Simulation summary

According to EAM (force field), rhombohedral Pt$_5$Ni$_3$ (space group R$\bar{3}$m) has a unit-cell volume (hexagonal axes) of 319.0 Å³ and a number of formula units Z of 3.
At the MACE-MPA-0 (machine-learned potential) level, tetragonal TiNbO$_4$ (space group I$\bar{4}$m2) shows a unit-cell volume of 150.1 Å³, a number of atoms in the cell of 12 and a volume per atom of 12.51 Å³.
At the HSE06+D3 level, monoclinic C$_8$H$_8$Br$_4$ (space group P2$_1$/c) shows a unit-cell volume (40 atoms) of 554.3 Å³.
According to optB88-vdW, monoclinic W$_2$Mo$_2$SeTe$_7$ (space group Pm) has a unit-cell volume of 318.6 Å³ and a number of formula units Z of 1.